| Crystal | Symmetry | Functional | Result |
|---|---|---|---|
| Zn<sub>3</sub>AuSc<sub>2</sub> | No. 69 | r2SCAN | elastic constant (C11) 125 GPa; elastic constant (C12) 52.9 GPa; elastic constant (C13) 54.8 GPa; elastic constant (C22) 207 GPa; elastic constant (C23) 73.2 GPa; elastic constant (C33) 205 GPa |
| RuSc<sub>3</sub> | No. 63 | r2SCAN | elastic constant (C11) 94.9 GPa; elastic constant (C12) 68.7 GPa; elastic constant (C13) 61.3 GPa; elastic constant (C22) 95.0 GPa; elastic constant (C23) 44.1 GPa; elastic constant (C33) 130 GPa |
| HoTe<sub>2</sub>O<sub>5</sub>Cl | No. 2 | r2SCAN+rVV10 | elastic constant (C45) -2.6 GPa; elastic constant (C46) -0.9 GPa; elastic constant (C56) -0.2 GPa |
| ErSCl | No. 59 | r2SCAN+rVV10 | elastic constant (C44) 9.0 GPa; elastic constant (C55) 12.3 GPa; elastic constant (C66) 28.1 GPa |
| ZnY<sub>2</sub> | No. 62 | r2SCAN | elastic constant (C44) 38.0 GPa; elastic constant (C55) 32.6 GPa; elastic constant (C66) 45.6 GPa |
| CoFe<sub>3</sub>V<sub>2</sub>P<sub>6</sub>O<sub>24</sub> | No. 1 | r2SCAN+U | elastic constant (C45) -2.5 GPa; elastic constant (C46) -2.5 GPa; elastic constant (C56) 12.6 GPa |
| NbMn2Pt9 | P4/mmm | r2SCAN | elastic constant (C11) 335 GPa; elastic constant (C12) 192 GPa; elastic constant (C13) 192 GPa; elastic constant (C33) 329 GPa; elastic constant (C44) 119 GPa; elastic constant (C66) 122 GPa |
| C<sub>14</sub>H<sub>8</sub>Mn<sub>2</sub>N<sub>2</sub>O<sub>10</sub> | No. 14 | r2SCAN+rVV10 | elastic constant (C44) 9.1 GPa; elastic constant (C55) 24.4 GPa; elastic constant (C66) 14.2 GPa; elastic constant (C15) 1.0 GPa; elastic constant (C25) 1.4 GPa; elastic constant (C35) 25.3 GPa |